Formula & Symmetry & Case & Functional & Result \\
\hline
rhombohedral Sc₈CP₃Se₄ & R3̄m & - & r2SCAN meta-GGA & R at λ = 450 nm 34 %; R at λ = 550 nm 33 %; R at λ = 633 nm 31 %; R at λ = 650 nm 31 % \\
tetragonal TaMnPd₆ & P4/mmm & - & r2SCAN meta-GGA & magnetic moment 0.58 μ_B/atom \\
ZrH₂(112) (I4/mmm)/GeAsSe(001) (Pnna) interface & - & - & r2SCAN+rVV10 & shortest interatomic distance across the interface 2.62 angstrom; interfacial dipole energy -1.56 eV \\
orthorhombic Na₂LiTlBr₄ & Cmcm & - & r2SCAN+rVV10 shifted to the HSE06 gap & n(0) 1.84; optical dielectric constant 3.40; refractive index at 589 nm 1.89; long-wavelength birefringence 0.021; birefringence at 589 nm 0.022; V_d 25 \\
Al2TeSe4 & I4/m & -2% uniaxial strain along [110] & G0W0+BSE & n(589 nm) with excitonic effects 3.119 \\
orthorhombic Ga₂Sb₂Se₃Te₃ & Imm2 & - & DFT (PBEsol) & density of states within about 0.2 eV of the Fermi energy 0.427 states/eV per atom \\
Ba3Ag2N & C2/c & - & r2SCAN meta-GGA & orbital-resolved DOS at E_F for Ba 5d (eV⁻¹ per Ba atom) 0.49; orbital-resolved DOS at E_F for Ag 4d (eV⁻¹ per Ag atom) 0.013; orbital-resolved DOS at E_F for N 2p (eV⁻¹ per N atom) 0.15 \\
Sr6Mn2Fe2O13 & P4/mmm & - & r2SCAN+U & magnetic moment 0.00 μ_B/atom \\